Calculated properties

Within r2SCAN meta-GGA, WIr2Zn2 (Cmmm) is found to have a cell volume (Z = 2) of 148.7 Å³. Within r2SCAN meta-GGA, Sr2Ir (Fm-3m) is found to have a cell volume (12 atoms) of 375.1 Å³. Li2Ca2Pd2H (P-4m2) was studied in r2SCAN meta-GGA, where its cell volume equals 125.4 Å³, its number of atoms in the cell equals 7 and its volume per atom equals 17.92 Å³. Within r2SCAN+U, Cs2TlUCl8 (P2/m) is found to have a cell volume of 471.4 Å³ and a number of atoms in the cell of 12. FrTaBr6 (C2/c) was studied in r2SCAN+rVV10, where its cell volume (32 atoms) equals 1065 Å³. Within MACE-MPA-0 (machine-learned potential), TaIrAuNi (I-4m2) is found to have a cell volume (8 atoms) of 119.7 Å³. ThNi2Be2 (I4/mmm) was studied in r2SCAN meta-GGA, where its cell volume (Z = 2) equals 141.2 Å³ and its volume per atom equals 14.12 Å³. Zr10Ga3Sb3 (P-62m) was studied in r2SCAN meta-GGA, where its cell volume equals 342.2 Å³ and its number of atoms in the cell equals 16. ilmenite-type MgSnO3 (R-3) was studied in rigid-ion Morse (force field), where its cell volume (hexagonal axes) equals 343.6 Å³ and its number of formula units Z equals 6. Within PET-MAD-S 1.6 (machine-learned potential), SnPb5C4Ge2 (P3m1) is found to have a cell volume (Z = 1) of 266.3 Å³. Rb3CeTb3Se8 (R-3m) was studied in r2SCAN+rVV10, where its cell volume (hexagonal axes) equals 1452 Å³ and its number of atoms in the cell equals 45. Within r2SCAN meta-GGA, C11b Hf2Cu is found to have a cell volume (Z = 2) of 111.2 Å³. Within PBE+D3(BJ), Bi2Nb2TeSe7 (Pm) is found to have a cell volume (12 atoms) of 314.2 Å³ and a volume per atom of 26.19 Å³. Within r2SCAN meta-GGA, Li3AlP2 (I-42d) is found to have a cell volume (Z = 4) of 386.2 Å³. Within MACE-MPA-0 (machine-learned potential), In2S (C2/m) (remark: doubtful: it relaxed to a cell whose proportions differ from the given one's by over 8%) is found to have a cell volume (Z = 4) of 341.2 Å³. HfSn3O8 (C222) was studied in r2SCAN meta-GGA, where its cell volume (24 atoms) equals 330.0 Å³. ScRhSi3 (Cmmm) was studied in r2SCAN meta-GGA, where its cell volume equals 330.3 Å³ and its number of atoms in the cell equals 20. Ge7Te8 (P-3m1) was studied in r2SCAN meta-GGA, where its cell volume (15 atoms) equals 447.9 Å³. In2GaN3 (Immm) was studied in WC, where its cell volume (Z = 2) equals 141.9 Å³ and its volume per atom equals 11.82 Å³. In4AlGaAs4Sb2 (P1) was studied in r2SCAN meta-GGA, where its cell volume equals 342.1 Å³, its number of formula units Z equals 1 and its volume per atom equals 28.50 Å³. Within SevenNet-0 (machine-learned potential), HfZrSiO6 (P3m1) is found to have a cell volume (9 atoms) of 91.05 Å³. Sc2In2GaN5 (R3m) was studied in DFT (PBEsol), where its cell volume (hexagonal axes) equals 341.6 Å³ and its number of formula units Z equals 3. B3AlIn2N6 (P31m) was studied in PET-OMat-S (machine-learned potential), where its cell volume equals 118.8 Å³ and its number of formula units Z equals 1. Within SevenNet-0 (machine-learned potential), Pb3HfNb2O9 (Cmmm) is found to have a cell volume of 421.6 Å³ and a number of atoms in the cell of 30.